Q: What does DFT-r2SCAN give for NaCuPuS3 in Cmcm?
A: The energy separation between the spin-up and spin-down valence band maxima is 0.48 eV and the opposite-spin CBM relative to the overall CBM is 1.31 eV.

Task: estimate the r2SCAN+rVV10 result for K2AcPuSe4 in P2/m.
Answer: energy separation between the spin-up and spin-down valence band maxima 1.11 eV and opposite-spin CBM relative to the overall CBM 1.05 eV